r2SCAN gives Y2Au3Zn6 intermetallic in P-62m a reflectance (450 nm) of 64 %, a reflectance (550 nm) of 72 %, a reflectance (633 nm) of 76 % and a reflectance (650 nm) of 76 %.

r²SCAN+rVV10 predicts that BaInBi in Pnma has an electrons per atom (filled shells, Ba 5p) of 6.0, a band centre from the valence band top (filled shells, Ba 5p) of -14.23 eV, an electrons per atom (filled shells, In 5s) of 1.6, a band centre from the valence band top (filled shells, In 5s) of -4.66 eV, an electrons per atom (filled shells, In 5p) of 1.9 and an electrons per atom (filled shells, Bi 6s) of 1.7.